BeSnAsP (#9), Bi_Sn center by the study of a defect (r2SCAN, along one configuration coordinate) → defect luminescence FWHM at room temperature 0.21 eV, Huang-Rhys factor of the defect 3.8
PNF2 (#36), C_N center by the study of a defect (r2SCAN+rVV10, along one configuration coordinate) → defect luminescence FWHM at room temperature 0.82 eV, Huang-Rhys factor of the defect 12.1
GeSe2 (#43), As_Se center by the study of a defect (r2SCAN+rVV10, along one configuration coordinate) → defect luminescence FWHM at room temperature 0.30 eV, Huang-Rhys factor of the defect 9.4